DFT results

According to r²SCAN, Mg5 Pt2 (Ibam) has a ΔE_hull of 11 meV/atom, an E_coh per atom of 3.50 eV/atom, a Fermi-level density of states of 0.38 per eV per atom, a band-structure Sommerfeld coefficient γ_band of 6.30 mJ/(mol K²), a mass density of 6.69 g cm⁻³ and a formation energy with SOC of -0.637 eV/atom.